r2SCAN meta-GGA gives TiPdPtCu [I-4m2] a N(EF) including spin-orbit coupling of 0.44 per eV per atom.
r2SCAN meta-GGA gives Sn₂Ta [I4/mcm] a N(EF) including spin-orbit coupling of 0.60 per eV per atom.
r2SCAN meta-GGA gives Sn₂PdLa₂ [C2/m] a N(EF) including spin-orbit coupling of 0.59 per eV per atom.
r2SCAN meta-GGA gives Pt₆Ni₂Ge [C2/m] a N(EF) including spin-orbit coupling of 0.73 per eV per atom.
r2SCAN meta-GGA predicts that Pt₄CrSr₂Ge₃ [P-4m2] has a N(EF) including spin-orbit coupling of 0.48 per eV per atom.
r2SCAN meta-GGA predicts that Au₂IrLa₅N [Cmc2₁] has a N(EF) including spin-orbit coupling of 0.69 per eV per atom.
r2SCAN meta-GGA predicts that WB₂ [R-3m] has a N(EF) including spin-orbit coupling of 0.10 per eV per atom and a cohesive energy Ec including the spin-orbit interaction of 7.00 eV per atom.
r2SCAN meta-GGA predicts that RuMn₃Hf₂ [P6₃/mmc] has a N(EF) including spin-orbit coupling of 0.83 per eV per atom and a cohesive energy Ec including the spin-orbit interaction of 4.96 eV per atom.